First-principles data

crystal, symmetry, theory, result
Au6Ag5Cu, No. 71, r2SCAN+rVV10, cell volume 398.7 Å³; number of formula units Z 2; volume per atom 16.61 Å³
SnC3Si12, I-4m2, PET-OMAD-S (machine-learned potential), cell volume 531.7 Å³; number of formula units Z 2
LiYPtSi, F-43m, AM05, cell volume 260.8 Å³; number of atoms in the cell 16
Cd2AuPuO6, No. 12, r²SCAN, cell volume (20 atoms) 296.2 Å³
Ta2Au, No. 69, LDA, cell volume (12 atoms) 203.0 Å³
ScInZnSe3, P21/m, GGA-PBEsol, cell volume 292.3 Å³; number of formula units Z 2; volume per atom 24.35 Å³
InAlSb2, No. 10, PET-MAD-S 1.6 (machine-learned potential), cell volume 105.5 Å³; number of formula units Z 1
In2BAs3, P3m1, GGA-PBEsol, cell volume 139.4 Å³; number of atoms in the cell 6; volume per atom 23.23 Å³